Computed values

Q: What does r2SCAN+rVV10 give for Bi2Ni5Co4S8 (#12)?
A: The volume of the unit cell (38 atoms) is 564.7 Å³.

Task: estimate the r2SCAN meta-GGA result for ZrW2 (#194).
Answer: conventional cell volume (Z = 4) 222.4 Å³ and volume per atom 18.53 Å³

Task: estimate the SCAN result for palmierite-type Sr3(PO4)2.
Answer: volume of the conventional unit cell (hexagonal axes) 492.2 Å³, number of atoms in the cell 39 and volume per atom 12.62 Å³

Q: What does r2SCAN+rVV10 give for Sn3O4 (#14)?
A: The volume of the conventional unit cell (Z = 2) is 226.1 Å³.

Q: What does DFT-LDA give for anduoite (RuAs2)?
A: The volume of the conventional unit cell is 98.06 Å³ and the number of atoms in the cell is 6.

Q: What does PET-MAD-S 1.6+D3(BJ) (machine-learned potential) give for BaSi7P10 (#1)?
A: The cell volume (Z = 1) is 365.0 Å³.

Q: What does r2SCAN meta-GGA give for TiW2 (#164)?
A: The unit cell volume (3 atoms) is 47.79 Å³ and the volume per atom is 15.93 Å³.

Q: What does PET-OMat-S (machine-learned potential) give for Ru6GeSi (#123)?
A: The cell volume is 111.0 Å³ and the number of formula units Z is 1.